formula  functional  remark  result  lab value
C2/c Bi2Se3O10(100) on F-43m InP(111)B  r2SCAN+rVV10 with HSE06 band edges  -  valence offset (film less substrate) -2.73 eV; conduction offset (film less substrate) 0.583 eV  -
Fd-3m Si(100) on I-42d MgGeP2(001), fit 3  DFT-HSE06  this method missed its lab check  valence offset (film less substrate) 0.06 eV; conduction offset (film less substrate) -0.89 eV  -
ZrO2(100) [Pca21]/CaO2(001) [I4/mmm] interface  r2SCAN+rVV10 with HSE06 band edges  -  valence offset (film less substrate) -0.76 eV  -
LiF(100) [Fm-3m]/CdS(10-10) [P63mc] interface  r2SCAN+rVV10 with HSE06 band edges  -  valence offset (film less substrate) -3.65 eV; conduction offset (film less substrate) 6.00 eV  -
CuGaO2(01-12) [R-3m]/LaYO3(100) [Pnma] interface  r2SCAN+rVV10 with HSE06 band edges  -  valence offset (film less substrate) 1.34 eV; conduction offset (film less substrate) -2.57 eV  -
P4mm BaTiO3(110) on F-43m BP(110)  r2SCAN+rVV10 with HSE06 band edges  -  valence offset (film less substrate) -2.76 eV; conduction offset (film less substrate) -1.43 eV  -
LaAlO3(110) [Pm-3m]/Si(110) [Fd-3m] interface  r2SCAN+rVV10 with HSE06 band edges  -  valence offset (film less substrate) -4.34 eV; conduction offset (film less substrate) -0.587 eV  the interface of Si with LaAlO3 (amorphous): valence band offset = 3.2 eV (Si's edge is the higher), conduction band offset = 1.8 eV (LaAlO3's edge is the higher, derived from valence band offset with 6.2 eV gap)
P-3m1 Ge2Sb2Te5(0001) on Fm-3m KI(100)  r2SCAN+rVV10 with HSE06 band edges  -  valence offset (film less substrate) 1.64 eV; conduction offset (film less substrate) -2.74 eV  -
BaSnO3(110) [Pm-3m]/BaGeF6(01-12) [R-3m] interface  r2SCAN+rVV10 with HSE06 band edges  -  valence offset (film less substrate) 3.07 eV; conduction offset (film less substrate) -2.90 eV  -
Bi2OS2(001) [P4/nmm]/MgSe(100) [Fm-3m] interface  r2SCAN+rVV10 with HSE06 band edges  -  valence offset (film less substrate) -0.160 eV; conduction offset (film less substrate) -1.76 eV  -
Pnnm CaCl2(010) on Fm-3m BaO(100)  r2SCAN+rVV10 with HSE06 band edges  -  valence offset (film less substrate) -4.69 eV; conduction offset (film less substrate) -0.868 eV  -
YCrO3(100) [Pnma]/Te(10-10) [P3121] interface  r2SCAN+rVV10 with HSE06 band edges  -  valence offset (film less substrate) -1.90 eV; conduction offset (film less substrate) 2.12 eV  -
I4/mmm K2HgO2(110) on P63/mmc YSF(0001)  r2SCAN+rVV10 with HSE06 band edges  -  valence offset (film less substrate) 0.30 eV; conduction offset (film less substrate) 0.05 eV  -
Cu2WS4(001) [I-42m]/CuBSe2(101) [I-42d] interface  r2SCAN+rVV10 with HSE06 band edges  -  valence offset (film less substrate) -1.31 eV; conduction offset (film less substrate) -1.36 eV  -
InGaAs2(100) [P-4m2] [zincblende (110)]/CuI(110) [F-43m] interface  r2SCAN+rVV10  not checked against measurements  valence offset (film less substrate) -0.26 eV; conduction offset (film less substrate) -1.55 eV  -
CdSe(110) [F-43m]/CuAlTe2(110) [I-42d] interface  r2SCAN+rVV10 with HSE06 band edges  -  valence offset (film less substrate) -0.89 eV  -
BaMg2P2(10-11) [P-3m1]/Ag3AsSe3(11-20) [R3c] interface  r2SCAN+rVV10 with HSE06 band edges  -  valence offset (film less substrate) -0.536 eV; conduction offset (film less substrate) -0.126 eV  -
AlF3(0001) [R-3c]/BaAgSb(0001) [P63/mmc] interface  r2SCAN+rVV10 with HSE06 band edges  -  valence offset (film less substrate) -8.34 eV; conduction offset (film less substrate) 2.05 eV  -
ZrCl2(0001) [R3m]/SrP(10-10) [P-62m] interface  r2SCAN+rVV10 with HSE06 band edges  -  valence offset (film less substrate) -0.12 eV; conduction offset (film less substrate) 0.11 eV  -
I-42d CuInSe2(110) on F-43m GaAs(110)  r2SCAN+rVV10 with HSE06 band edges  -  valence offset (film less substrate) -0.28 eV  -
GeTe(100) [Fm-3m]/Ca3SnO(100) [Pm-3m] interface  r2SCAN+rVV10 with HSE06 band edges  -  valence offset (film less substrate) -1.03 eV; conduction offset (film less substrate) -0.98 eV  -
NaMgF3(010) [Pnma]/BaCO3(101) [Pnma] interface, coincidence cell 2  r2SCAN+rVV10 with HSE06 band edges  -  valence offset (film less substrate) -2.06 eV; conduction offset (film less substrate) 1.28 eV  -
InAs(111)A [F-43m]/Bi2GeTe4(0001) [R-3m] interface  r2SCAN+rVV10 with HSE06 band edges  -  valence offset (film less substrate) 0.116 eV; conduction offset (film less substrate) 0.0636 eV  -
AlSb(110) [F-43m]/Sc2Se3(001) [Fddd] interface  r2SCAN+rVV10 with HSE06 band edges  -  valence offset (film less substrate) 0.22 eV; conduction offset (film less substrate) 0.52 eV  -
Fm-3m NaCl(110) on Pnma CsPbBr3(010), fit 2  r2SCAN+rVV10 with HSE06 band edges  -  valence offset (film less substrate) -2.44 eV; conduction offset (film less substrate) 2.58 eV  -
Fm-3m CeO2(110) on P21/m ZrSe3(001)  r2SCAN+rVV10 with HSE06 band edges  -  valence offset (film less substrate) -0.37 eV; conduction offset (film less substrate) 2.16 eV  -
ZnSnAs2(110) [I-42d]/AgInS2(110) [I-42d] interface  r2SCAN+rVV10 with HSE06 band edges  not checked against measurements  valence offset (film less substrate) 0.96 eV; conduction offset (film less substrate) 0.15 eV  -
CuGaSe2(110) [I-42d]/LaGaO3(100) [Pnma] interface  r2SCAN+rVV10 with HSE06 band edges  -  valence offset (film less substrate) 3.23 eV; conduction offset (film less substrate) -0.91 eV  -
InGa3N4(010) [Cm] [wurtzite (11-20)]/Cu2ZnSnS4(100) [I-4] interface  r2SCAN+rVV10 with HSE06 band edges  -  valence offset (film less substrate) -1.08 eV; conduction offset (film less substrate) -0.224 eV  -
AlF3(11-20) [R-3c]/SrGd2O4(001) [Pnma] interface  r2SCAN+rVV10 with HSE06 band edges  4f levels left out  valence offset (film less substrate) -4.70 eV; conduction offset (film less substrate) 0.96 eV  -
NaBiO3(0001) [R-3]/NaCl(100) [Fm-3m] interface  r2SCAN+rVV10 with HSE06 band edges  -  valence offset (film less substrate) -0.0766 eV; conduction offset (film less substrate) -4.13 eV  -
AlAs(110) [F-43m]/AlGaAs2(100) [P-4m2] [zincblende (110)] interface  DFT-HSE06  not checked against measurements  valence offset (film less substrate) -0.26 eV; conduction offset (film less substrate) -0.04 eV  -